Task: estimate the r²SCAN result for C<sub>3</sub>Sn<sub>2</sub> (space group I-4m2, No. 119).
Answer: unit cell volume 279.0 Å³, number of atoms in the cell 20 and volume per atom 13.95 Å³

Q: What does WC give for delta-H<sub>2</sub>Y?
A: The unit cell volume is 136.0 Å³ and the number of formula units Z is 4.